DFT results

With derived from AMSET without the carriers' screening of phonons (r2SCAN's bands fitted to HSE06's, with spin-orbit coupling), and from the phonons' Boltzmann equation (r2SCAN), we obtain for La3GaO6 (space group Cmc21) a peak figure of merit with electrons at 900 K for the lattice scaled from 300 K of 0.073.